Cs2KTiF6 in No. 71, (011) surface plane, terminated by half a plane of K over Cs
functional: r2SCAN+U
remark: The ionisation energy lies outside the usual range, so it may be wrong
out-of-plane displacement of outer potassium atoms (positive away from the slab centre): -0.09 Å

CaGa4 in I4/mmm, (112) surface, ending in Ga over CaGa2
functional: r²SCAN
out-of-plane displacement of outer gallium atoms (positive away from the slab centre): -0.12 Å

Sr3YFeO6 in No. 167, (11-20) surface plane, terminated by 2 Sr over 2 O
functional: r2SCAN+U
out-of-plane displacement of outer strontium atoms (positive away from the slab centre): -0.23 Å

HfZr5N5 in No. 12, (001) surface plane, terminated by half a plane of Zr over ZrN
functional: r²SCAN
out-of-plane displacement of outer zirconium atoms (positive away from the slab centre): -0.16 Å

CuRu2O6 in No. 136, (001) surface plane, terminated by RuO2 over CuO2
functional: r²SCAN
out-of-plane displacement of outer ruthenium atoms (positive away from the slab centre): -0.08 Å

Sr2Rh in No. 225, (100) surface plane, terminated by half a plane of Rh over 2 Sr
functional: r²SCAN
out-of-plane displacement of outer rhodium atoms (positive away from the slab centre): -0.71 Å

Y2Fe2Si2C in No. 12, (100) surface plane, terminated by half a plane of C over Y
functional: r²SCAN
out-of-plane displacement of outer carbon atoms (positive away from the slab centre): -0.35 Å

LaMg4Rh in Pmma, (001) surface, ending in La over 2 Mg
functional: r²SCAN
out-of-plane displacement of outer lanthanum atoms (positive away from the slab centre): -0.22 Å

CaRh3B2 in P6/mmm, (11-20) surface, ending in half a plane of Rh over CaRhB2
functional: r²SCAN
out-of-plane displacement of outer rhodium atoms (positive away from the slab centre): -0.07 Å

SrZnF4 in I41/a, (101) surface, ending in F over Zn
functional: r²SCAN
out-of-plane displacement of outer fluorine atoms (positive away from the slab centre): -0.16 Å

K2TiF5 in No. 62, (001) surface plane, terminated by K over 2 F, K and 2 F
functional: r2SCAN+U
out-of-plane displacement of outer potassium atoms (positive away from the slab centre): -0.20 Å

Nb3CrB7 in No. 63, (100) surface plane, terminated by Nb3CrB7 over Nb3CrB7
functional: r²SCAN
out-of-plane displacement of outer chromium atoms (positive away from the slab centre): 0.15 Å

Tl2Sn2S3 in No. 15, (20-1) surface plane, terminated by TlSnS over S
functional: r2SCAN+rVV10
out-of-plane displacement of outer sulfur atoms (positive away from the slab centre): -0.01 Å
out-of-plane displacement of outer thallium atoms (positive away from the slab centre): 0.15 Å
out-of-plane displacement of outer tin atoms (positive away from the slab centre): -0.35 Å

BaSrPd2P2 in P-3m1, (10-10) surface, ending in half a plane of BaSr over PdP
functional: r²SCAN
out-of-plane displacement of outer strontium atoms (positive away from the slab centre): -0.31 Å
out-of-plane displacement of outer barium atoms (positive away from the slab centre): -0.13 Å

YbRu3B2 in No. 191, (11-20) surface plane, terminated by half a plane of Ru over YbRuB2
functional: r²SCAN
out-of-plane displacement of outer ruthenium atoms (positive away from the slab centre): -0.04 Å

V5CrSi2 in No. 115, (001) surface plane, terminated by half a plane of V over V2Si
functional: r²SCAN
out-of-plane displacement of outer vanadium atoms (positive away from the slab centre): -0.02 Å